Cd in 600 nm of Ga18In18N36, doped to 1e17 cm⁻³ by VASP (PBE) -> energy of the defect level above the VB edge 0.2221 eV, log₁₀ τ<sub>SRH</sub> -4.63 s, PV efficiency 21.1 %
Ba impurity in a 4 nm Ga<sub>23</sub>In<sub>13</sub>N<sub>36</sub> layer by VASP (HSE06 on PBE+U geometries) -> energy of the defect level above the VB edge 1.027 eV, nonradiative electron capture barrier 0.112 eV, log₁₀ τ<sub>SRH</sub> -8.61 s, internal QE at a drive current density of 1000 A/cm² 24.7 %
Ca in Al15Ga21N36 by HSE06 with charge correction, and PBE+U band edges corrected to HSE06 -> energy of the defect level above the VB edge 1.002 eV
Hg incorporated in a layer of Ga<sub>19</sub>In<sub>17</sub>N<sub>36</sub> 600 nm thick with a dopant density of 1e17 per cm³ by VASP (PBE+U) -> energy of the defect level above the VB edge 0.7167 eV
Ca in 1000 nm of Ga17In19N36, doped to 1e18 cm⁻³ by VASP (HSE06 on PBE+U geometries) -> energy of the defect level above the VB edge 0.5157 eV, log₁₀ τ<sub>SRH</sub> -9.27 s, V<sub>oc</sub> 1.13 V, log10 of the current density in the dark -18.2 A/cm²
Sr incorporated in a layer of Ga<sub>21</sub>In<sub>15</sub>N<sub>36</sub> 700 nm thick with a dopant density of 1e17 per cm³ by VASP (PBE+U) -> energy of the defect level above the VB edge 0.7318 eV, V<sub>oc</sub> 1.37 V
Al<sub>12</sub>Ga<sub>24</sub>N<sub>36</sub>:Sr by VASP (PBE+U) -> energy of the defect level above the VB edge 1.154 eV, hole capture barrier ΔE<sub>b</sub> 0.278 eV, temperature position of the DLTS peak 591 K, radiative capture coefficient C<sub>n</sub> 0.0871 10⁻¹³ cm³/s
Ca impurity in a 10 nm Ga<sub>20</sub>In<sub>16</sub>N<sub>36</sub> layer by VASP (PBE+U) -> energy of the defect level above the VB edge 0.4694 eV, log₁₀ τ<sub>SRH</sub> -4.09 s, internal QE at a drive current density of 1000 A/cm² 47.1 %